Simulation summary

yttrium rhodium oxide (YRhO3) in Pnma was studied in first-order quasi-harmonic phonons in HSE06 (with r2SCAN's k-mesh correction), where its average linear thermal expansion coefficient at 300 K (HSE06) equals 6.9 10⁻⁶/K, its HSE06 average coefficient of linear thermal expansion between 300 and 1000 K equals 8.3 10⁻⁶/K, its HSE06-calculated mean Grüneisen constant at 300 K equals 1.52, its HSE06 thermal pressure coefficient at 300 K equals 4.23 MPa/K, its HSE06 bulk modulus (Reuss average) at 300 K equals 200.6 GPa and its constant-pressure heat capacity C_p at 300 K (HSE06) equals 96.0 J/(mol K).
Within r2SCAN meta-GGA, Mg2AgAu3 intermetallic in C2/m is found to have an E_above_hull of 74 meV atom⁻¹, a cohesive energy E_c of 3.13 eV/atom, an electronic DOS g(E_F) of 0.24 per eV per atom, a band-structure Sommerfeld coefficient γ_band of 3.48 mJ/(mol K²), a ρ_calc of 11.75 g/cm3 and a heat of formation with spin-orbit effects included of -0.373 eV/atom.
Within r2SCAN meta-GGA, AgZn5Al intermetallic in C2/c is found to have an E_above_hull of 82 meV atom⁻¹, a cohesive energy E_c of 1.92 eV/atom, an electronic DOS g(E_F) of 0.21 per eV per atom, a band-structure Sommerfeld coefficient γ_band of 3.50 mJ/(mol K²) and a ρ_calc of 6.97 g/cm3.
europium nickel boride (EuNi12B6) in R-3m was studied in r2SCAN meta-GGA, where its E_above_hull equals 0.0 meV atom⁻¹, its cohesive energy E_c equals 5.38 eV/atom, its electronic DOS g(E_F) equals 0.54 per eV per atom, its band-structure Sommerfeld coefficient γ_band equals 24.3 mJ/(mol K²) and its ρ_calc equals 8.03 g/cm3. In the lab, EuNi12B6 (R-3m) shows a density of 7.84 g/cm³ (SrNi12B6 type, calculated from unit cell, X-ray diffraction).
Within PBEsol+DMFT, niobium selenide (NbSe) in P6_3/mmc is found to have a coefficient of the T-linear term in the electronic heat capacity of 4.542 mJ/(mol K²).
Si2GeSn in P-4m2 was studied in DFT (PBEsol), where its lowest ω_opt(Γ) (< 0 if imaginary) equals 72.57 cm-1, its average linear CTE at 300 K equals 4.195 10⁻⁶/K, its in-plane (⊥ c) coefficient of linear thermal expansion at 300 K equals 4.112 10⁻⁶/K, its α_c at 300 K equals 4.362 10⁻⁶/K, its average Grüneisen parameter at 300 K equals 0.573 and its molar heat capacity at constant pressure and 300 K equals 88.40 J/(mol K).
Within r2SCAN meta-GGA, Ta2Au intermetallic in P4_2/mnm is found to have an E_above_hull of 71 meV atom⁻¹, a cohesive energy E_c of 6.52 eV/atom, an electronic DOS g(E_F) of 0.79 per eV per atom, a band-structure Sommerfeld coefficient γ_band of 5.58 mJ/(mol K²), a ρ_calc of 17.64 g/cm3 and a heat of formation with spin-orbit effects included of -0.116 eV/atom.
copper gallium silicide (CuGa2Si2) in P-3m1 was studied in PET-MAD, harmonic, at constant volume, on a structure that the potential relaxed and DFT didn't, where its MLIP harmonic C_V(298 K) equals 111.5 J/(mol K).